Calculated properties

formula & space group & theory & absorption threshold for vertical transitions at α = 1 μm⁻¹ [eV] & computed energy difference ΔE (absorption onset minus band gap) [eV] & absorption threshold for vertical transitions at α = 10 μm⁻¹ [eV] & direct absorption coefficient at 589 nm [per μm] & ideal solar cell efficiency η (thickness L = 0.5 μm, direct absorption) [%] \\
\hline
Na2Mg2FeH8 & Pbam & r2SCAN shifted to the HSE06 gap & 4.39 & 0.36 & 6.23 & 0.00 & 0.0 \\
Rb2U3O8(IO3)4 & P-1 & r2SCAN shifted to the HSE06 gap & 4.10 & 0.04 & 4.67 & 0.00 & 0.0 \\
Na2BrF8 & C2/m & r2SCAN shifted to the HSE06 gap & 4.00 & 0.38 & 4.76 & 0.00 & 0.2 \\
VMgCaO4F & C2/c & r2SCAN shifted to the HSE06 gap & 5.51 & 0.02 & 5.66 & 0.00 & 0.0 \\